First-principles data

HSE06+D3 predicts that Y3Ga5O12 (space group Ia-3d) has a unit cell volume of 1811 Å³ and a number of formula units Z of 8.
DFT-r2SCAN predicts that Cd2BeO3 (space group P-421m) has a unit-cell volume (Z = 12) of 802.8 Å³ and a volume per atom of 11.15 Å³.
PET-OMAD-S (machine-learned potential) predicts that triclinic AgAl4Ga2Hf4Zn (space group P-1) has a cell volume V (12 atoms) of 200.2 Å³.
DFT-HSE06 predicts that orthorhombic bismuth diselenide (BiSe2) (space group Ibam) has a unit-cell volume of 666.5 Å³ and a number of atoms in the cell of 24.
MACE-MPA-0 (machine-learned potential) predicts that monoclinic C4HfZr5 (space group C2/m) has a cell volume V of 309.1 Å³ and a number of atoms in the cell of 20.
DFT-PBEsol predicts that MgAgAs-type ErNiSb has a volume of the conventional unit cell of 245.0 Å³ and a number of atoms in the cell of 12.
DFT (LDA) predicts that diamond (carbon) has a unit cell volume of 44.07 Å³ and a number of atoms in the cell of 8.
DFT-PBEsol predicts that tetragonal CaNRh (space group P4/mmm) has a volume of the conventional unit cell (3 atoms) of 47.09 Å³.
MS-PBEl predicts that tetragonal Al2NiTi (space group P4/mmm) has a unit cell volume (Z = 1) of 56.08 Å³.
DFT-r2SCAN gives Mg3WPd12 (space group P4/mmm) a cell volume V (Z = 1) of 241.8 Å³.
DFT-r2SCAN gives tetragonal O10Sr4Zr3 (space group I4/mmm) a volume of the unit cell of 501.5 Å³ and a number of formula units Z of 2.
DFT-r2SCAN predicts that cubic MgN4Ti3 (space group Pm-3m) has a unit-cell volume (Z = 1) of 75.84 Å³.
DFT-r2SCAN gives Pt4Zn5 (space group I4/mmm) a cell volume of 261.9 Å³, a number of atoms in the cell of 18 and a volume per atom of 14.55 Å³.
optB88-vdW predicts that AgAsO3 (space group C2/m) has a unit cell volume (20 atoms) of 253.9 Å³ and a volume per atom of 12.69 Å³.
BEEF-vdW predicts that hexagonal AsCuSr (space group P-6m2) has a unit cell volume (3 atoms) of 70.26 Å³ and a volume per atom of 23.42 Å³.
DFT-PBEsol predicts that rhombohedral NaTe (space group R3m) has a volume of the unit cell (hexagonal axes, 12 atoms) of 376.7 Å³ and a volume per atom of 31.39 Å³.
optB88-vdW gives rhombohedral GeO8Sn3 (space group R-3) a volume of the conventional unit cell (hexagonal axes) of 401.5 Å³, a number of formula units Z of 3 and a volume per atom of 11.15 Å³.
HISS predicts that tetragonal AuLiO2Te2Y2 (space group P-4m2) has a unit cell volume of 157.4 Å³ and a number of atoms in the cell of 8.
DFT-PBEsol predicts that tetragonal bismuth oxytelluride (Bi2O2Te) (space group I4/mmm) has a conventional cell volume (Z = 2) of 198.8 Å³.
revTPSS gives hexagonal PtSn a volume of the unit cell of 79.62 Å³ and a number of formula units Z of 2.
DFT-r2SCAN gives orthorhombic NbO6RbTe (space group Ima2) a unit-cell volume (36 atoms) of 547.6 Å³.
DFT-r2SCAN gives triclinic Mg3Mo4Na2O16 (space group P1) a volume of the unit cell of 1072 Å³ and a number of formula units Z of 3.
optB88-vdW gives SnSb (space group I-4m2) a conventional cell volume (4 atoms) of 121.1 Å³.
DFT-r2SCAN predicts that monoclinic BaBi2Pd2 (space group P21/m) has a unit cell volume (Z = 2) of 265.2 Å³.